{"compound": "Pt₃Rh", "space_group": "No. 65", "method": "AM05", "conventional cell volume (Z = 2) [Å³]": 116.3, "volume per atom [Å³]": 14.54}
{"compound": "CsMg2I5", "space_group": "C2", "method": "HSE12+SOC", "conventional cell volume (16 atoms) [Å³]": 770.9}
{"compound": "ZrZn₃", "space_group": "No. 221", "method": "DFT (LDA)", "conventional cell volume [Å³]": 62.17, "number of formula units Z": 1, "volume per atom [Å³]": 15.54}
{"compound": "C₂F₆Hg₂O₆S₂", "space_group": "No. 2", "method": "rVV10", "conventional cell volume (Z = 1) [Å³]": 262.9}
{"compound": "ScGa₂O₂", "space_group": "No. 166", "method": "DFT-r2SCAN", "conventional cell volume (hexagonal axes) [Å³]": 226.5, "number of formula units Z": 3, "volume per atom [Å³]": 15.10}
{"compound": "Mg₂ZrB₄O₁₀", "space_group": "No. 7", "method": "DFT-r2SCAN", "conventional cell volume [Å³]": 283.6, "number of formula units Z": 2}
{"compound": "AgLaSn", "space_group": "No. 139", "method": "DFT-r2SCAN", "conventional cell volume (12 atoms) [Å³]": 326.8}
{"compound": "VZnGa₂", "space_group": "No. 119", "method": "DFT-PBEsol", "conventional cell volume (8 atoms) [Å³]": 112.6}
{"compound": "NaSbBr2F2", "space_group": "P-1", "method": "DFT-r2SCAN", "conventional cell volume [Å³]": 270.2, "number of atoms in the cell": 12, "volume per atom [Å³]": 22.52}
{"compound": "hafnium nitride", "space_group": "No. 194", "method": "MS-PBEl", "conventional cell volume (Z = 2) [Å³]": 46.06}
{"compound": "La2MnPd4As3", "space_group": "P-4m2", "method": "DFT-r2SCAN", "conventional cell volume (Z = 1) [Å³]": 196.2}
{"compound": "NaLuO₂", "space_group": "No. 194", "method": "MACE-MPA-0 (machine-learned potential)", "conventional cell volume (8 atoms) [Å³]": 108.7}